Simulation summary

r2SCAN gives Pt5Rh6Fe in Immm a zz component of the Fe electric-field-gradient tensor in its principal axis system of 0.47 ×10²¹ V/m² and a (Vxx − Vyy)/Vzz at the Fe site of 0.82.
r2SCAN predicts that PdLi2P4O12 in P-1 has a zz component of the Li electric-field-gradient tensor in its principal axis system of 0.08 ×10²¹ V/m², a (Vxx − Vyy)/Vzz at the Li site of 0.41, a magnitude of CQ(Li) of 0.077 MHz and a highest-frequency Li NQR line of 0.040 MHz.